PET-OMat-S (machine-learned potential) run on Rb4CdP2 [R-3m, #166] finished: cell volume V (hexagonal axes, Z = 3) = 873.5 Å³
r2SCAN run on Sr4S3 [I-43m, #217] finished: unit cell volume (Z = 8) = 1770 Å³
PBEsol run on cubic perovskite cesium lead bromide finished: cell volume V (Z = 1) = 203.2 Å³, volume per atom = 40.64 Å³
r2SCAN run on HfSi31 [I-43m, #217] finished: volume of the conventional unit cell (Z = 2) = 1321 Å³, volume per atom = 20.64 Å³
PBE+U run on Na2LiCoF6 [P21/c, #14] finished: cell volume V (Z = 2) = 230.4 Å³
r²SCAN+U run on Gd2TiO5 [Pnma, #62] finished: unit-cell volume (Z = 4) = 445.8 Å³
GFN1-xTB (tight binding) run on CoSi [Pnma] (remark: doubtful: it relaxed to a cell whose proportions differ from the given one's by over 8%) finished: unit cell volume (8 atoms) = 100.5 Å³, volume per atom = 12.56 Å³
PBEsol run on GdAgO [P4/nmm] finished: unit cell volume = 110.0 Å³, number of atoms in the cell = 6
r2SCAN run on Sc6MgZr3 [P21/m] finished: unit cell volume = 481.4 Å³, number of formula units Z = 2
HSE06 run on BaPdAs2 [Cmcm, #63] finished: volume of the conventional unit cell (Z = 4) = 372.9 Å³
PET-OMat-S (machine-learned potential) run on MgIn2GeN4 [I-42m, #121] finished: volume of the conventional unit cell (Z = 2) = 224.4 Å³
r2SCAN run on BaAlBO4 [P31c, #159] finished: conventional cell volume = 177.8 Å³, number of formula units Z = 2, volume per atom = 12.70 Å³
r2SCAN run on ReGa2 [P63/mmc, #194] finished: unit-cell volume = 96.03 Å³, number of formula units Z = 2, volume per atom = 16.00 Å³
r2SCAN run on PtAu2 [P-3m1] finished: conventional cell volume (3 atoms) = 49.98 Å³
r2SCAN run on RuCoGaGe [F-43m] finished: unit cell volume = 203.0 Å³, number of atoms in the cell = 16
PBEsol run on ZnCdRh4O8 [F-43m, #216] finished: volume of the conventional unit cell = 645.3 Å³, number of formula units Z = 4, volume per atom = 11.52 Å³
PET-MAD-S 1.6 (machine-learned potential) run on La2Pd2Bi [P4/mbm, #127] finished: unit-cell volume (Z = 2) = 255.5 Å³, volume per atom = 25.55 Å³
vdW-DF-cx run on Hf2TiSi3 [P-3m1, #164] finished: conventional cell volume (6 atoms) = 107.0 Å³
PET-OMAD-S (machine-learned potential) run on ordered Ga0.25Al0.75As [Cm, #8] finished: unit cell volume (16 atoms) = 365.9 Å³
r2SCAN run on Pd5InSb [P4/mmm, #123] finished: unit cell volume (7 atoms) = 121.0 Å³, volume per atom = 17.28 Å³
r2SCAN run on LaRu2CP [Cmcm, #63] finished: unit-cell volume (Z = 4) = 312.6 Å³
r²SCAN+D3(BJ) run on Hf4RhIn [P4/mmm, #123] finished: unit cell volume = 120.6 Å³, number of atoms in the cell = 6, volume per atom = 20.09 Å³
HSE06 run on BaSrMg4Au2Ag2 [Amm2, #38] finished: cell volume = 513.0 Å³, number of formula units Z = 2
r2SCAN run on RbInO [C2/m] finished: cell volume (12 atoms) = 303.4 Å³
GFN1-xTB (tight binding) run on anatase titanium dioxide [I41/amd, #141] finished: unit cell volume (Z = 4) = 122.1 Å³, volume per atom = 10.18 Å³
HSE06 run on RbLiS [P4/nmm, #129] finished: cell volume = 141.5 Å³, number of atoms in the cell = 6
PBE run on PtCu2Al [P2/m, #10] finished: unit-cell volume (4 atoms) = 54.43 Å³
HSEsol run on Fr2ScInCl6 [Fm-3m, #225] finished: unit cell volume (40 atoms) = 1311 Å³
r²SCAN+rVV10 run on BeCN2 [Pna21] finished: conventional cell volume (16 atoms) = 97.92 Å³, volume per atom = 6.120 Å³
MACE-MPA-0 (machine-learned potential) run on Ca2CdAsBi [Cmc21, #36] finished: unit cell volume (Z = 4) = 568.2 Å³
r²SCAN-L run on MgTa2Zr [P4mm, #99] finished: volume of the conventional unit cell (4 atoms) = 79.63 Å³, volume per atom = 19.91 Å³
LDA run on Cd3ZnS2Se2 [Cmm2, #35] finished: unit cell volume = 386.4 Å³, number of formula units Z = 2